| Formula | Space group | Functional | Result |
|---|---|---|---|
| beta-chromium phosphate | #63 | r2SCAN+U | unit cell volume (Z = 4) 248.2 Å³ |
| CuGeNO | #59 | DFT-HSE06 | unit cell volume 82.45 Å³; number of formula units Z 2; volume per atom 10.31 Å³ |
| Nb2CN | #156 | PET-OMat-S (machine-learned potential) | unit cell volume 55.91 Å³; number of formula units Z 1 |
| La2Sc3Ni5 | P4/nmm | DFT-r2SCAN | unit cell volume 369.8 Å³; number of formula units Z 2 |
| Ca2RhH7 | Cmmm | DFT-r2SCAN | unit cell volume (Z = 2) 223.2 Å³; volume per atom 11.16 Å³ |
| Pt8Mo2WCr | #139 | MACE-MPA-0 (machine-learned potential) | unit cell volume (Z = 2) 367.0 Å³ |
| ZnSbS | #31 | DFT-r2SCAN | unit cell volume 147.6 Å³; number of formula units Z 2 |
| Ag2Y2Se3S | #8 | DFT-r2SCAN | unit cell volume 406.7 Å³; number of atoms in the cell 16 |
| SbS2 | #12 | HSE06+D3 | unit cell volume 581.5 Å³; number of atoms in the cell 24 |
| BaMgO2 | Cmcm | DFT-r2SCAN | unit cell volume 251.7 Å³; number of atoms in the cell 16 |
| CdSiN2 | #122 | LAK | unit cell volume (16 atoms) 193.2 Å³ |
| BiLuO2 | #166 | vdW-DF-C09 | unit cell volume (hexagonal axes) 210.6 Å³; number of atoms in the cell 12; volume per atom 17.55 Å³ |
| thorium titanate | #15 | DFT-r2SCAN | unit cell volume (Z = 4) 438.1 Å³; volume per atom 12.17 Å³ |
| Ba21Ge2O5 | #227 | DFT-r2SCAN | unit cell volume (Z = 8) 9540 Å³ |
| Au6PdTi | #12 | EAM (force field) | unit cell volume (16 atoms) 271.2 Å³ |
| MnCa2Cl6 | #12 | r2SCAN+U | unit cell volume (Z = 4) 1262 Å³ |
| C14H13NO5 | #2 | r2SCAN+rVV10 | unit cell volume (66 atoms) 600.6 Å³; volume per atom 9.100 Å³ |
| CuAsTe | #62 | r2SCAN+rVV10 | unit cell volume (12 atoms) 292.1 Å³; volume per atom 24.34 Å³ |
| NbCuO3 | #167 | MACE-MPA-0 (machine-learned potential) | unit cell volume (hexagonal axes, 30 atoms) 347.3 Å³ |
| SnPdRhLu | #216 | DFT-r2SCAN | unit cell volume 287.2 Å³; number of atoms in the cell 16 |
| NiCo4V | #12 | SevenNet-0 (machine-learned potential) | unit cell volume (12 atoms) 129.5 Å³ |
| BiAlO3 | R3m | SevenNet-l3i5 (machine-learned potential) | unit cell volume (hexagonal axes, Z = 3) 172.3 Å³; volume per atom 11.49 Å³ |
| molybdenum trioxide | #221 | revPBE | unit cell volume (4 atoms) 56.34 Å³ |
| Cu2Ba2P2Te2O13 | #15 | r2SCAN+U | unit cell volume 1178 Å³; number of formula units Z 4; volume per atom 14.02 Å³ |